Formula, Space group, Theory, Average electron effective mass [m_e]
AcHI2, R3m, r2SCAN+rVV10, 0.61